Computed values

hexagonal InGaO3 (space group P63/mmc) by r2SCAN+rVV10 -> unit-cell volume 114.2 Å³, number of atoms in the cell 10
Ti2PdZn (space group P4/mmm) by MACE-MPA-0 (machine-learned potential) -> conventional cell volume 63.00 Å³, number of formula units Z 1